First-principles data

Ca3Ta3WN7Cl (R3m) (far pair) was studied in DFT-PBEsol, where its DOS within ~0.4 eV of E_F equals 0.291 states/eV per atom.
VHf3S4Te4 (P3m1) (+3.6% shear strain between [11-20] and [0001]) was studied in mBEEF (remark: doubtful: the cells may differ in a second way, such as a distortion that only some of them made, so their differences needn't come from the stated change), where its DOS within ~0.4 eV of E_F equals 0.292 states/eV per atom, its spin polarization P close to the Fermi level equals 28.71 % and its largest local magnetic moment (spin contribution) equals 1.725 μ_B.
Within DFT-PBEsol, a neutral vacant Ag site in Ag2 Ca3 Pd7 (C2/m, monoclinic) (supercell of 36 atoms) (remark: doubtful: it relaxed to a cell whose proportions differ from the given one's by over 8%) is found to have a DOS within ~0.4 eV of E_F of 0.489 states/eV per atom.
Pt substituting for Pd in Pd2 Sc1 Zn3 (P6/mmm, hexagonal) (x_Pt = 8.33%) was studied in vdW-DF3-opt2, where its DOS within ~0.4 eV of E_F equals 0.543 states/eV per atom.
Ca1 P2 Ru2 (I4/mmm, tetragonal) was studied in r2SCAN+SOC, where its DOS within ~0.4 eV of E_F equals 0.284 states/eV per atom.
Within HSE06+D3(BJ), a neutral Se-on-Pt antisite defect (site 2 of 2) in Pt3 Se10 Zr2 (P3̄m1, trigonal) (supercell of 45 atoms) is found to have a DOS within ~0.4 eV of E_F of 0.096 states/eV per atom.
Within DFT-PBEsol, BaZn2AlGe (I4mm) is found to have a DOS within ~0.4 eV of E_F of 0.322 states/eV per atom.
A neutral vacant In site in In2 Mg3 Ni2 (R3̄m, rhombohedral) (supercell of 28 atoms) was studied in HSE12s, where its DOS within ~0.4 eV of E_F equals 0.293 states/eV per atom.